Formula; Space group; System; Theory; Result
SrNiUSe3; #63; -; r2SCAN meta-GGA; Se 4p-band center vs. VBM (occupied states) -3.86 eV
La2AuSn; Amm2; -; r2SCAN meta-GGA; net magnetization 0.00 μ_B/atom
Mg3Y3Rh2Zn; #157; -; GAM; density of electronic states g(E) within roughly 0.4 eV on either side of the Fermi level 0.661 states/eV per atom
NiAs-type nickel selenide(10-11); -; outermost layer half a plane of Ni, subsurface Se; r2SCAN meta-GGA; magnetic moment within the atomic spheres of the uppermost Ni atoms 0.67 Bohr magnetons
LaPdPtGe2; #5; -; PBEsol+DMFT; "largest persistent d-electron local moment in the paramagnet 0.011 Bohr magnetons; largest instantaneous d-shell moment m_inst 0.742 Bohr magnetons; mass enhancement m*/m 1.006"
RbAgHgCl5; #15; -; r2SCAN+rVV10; formation energy from the elements -1.10 eV per atom
TaRuCu2; #139; -; r2SCAN meta-GGA; "colour parameter L* 80; CIE a* -2; b* coordinate in CIELAB colour space -3; C* 3"
NbPd2; Immm; -1% biaxial strain in the (100) plane; HSE06 hybrid DFT; "density of electronic states g(E) within roughly 0.2 eV on either side of the Fermi level 0.469 states/eV per atom; mean carrier speed at the Fermi energy 6.690 10⁵ m/s; energy relative to the unstrained structure 2.874 meV per atom; average in-plane stress (tensile positive) -3.222 GPa"
LaZnC; C2/m; -; r2SCAN meta-GGA; "partial DOS of La 5d states at EF per eV and La atom 1.23; partial DOS of La 4f states at EF per eV and La atom 0.12; partial DOS of Zn 3d states at EF per eV and Zn atom 0.012; partial DOS of C 2p states at EF per eV and C atom 0.25"
TiSn3O8; #71; vanadium incorporated on the tin sublattice, 2b site (0, 0.5, 0.5), under growth conditions most favorable to the defect; r2SCAN with HSE06 band edges; midgap formation energy 0.13 eV
Zr2Cu3In2; #166; cell parameters taken from Zr2Ir3In2; HSE06 hybrid DFT; theoretical band gap 0.00 eV
YbB12 (ytterbium dodecaboride); #225; -; r2SCAN meta-GGA; "imaginary dielectric function ε2 (interband only) at 3 eV 8.5; imaginary dielectric function ε2 (interband only) at 5 eV 6.0"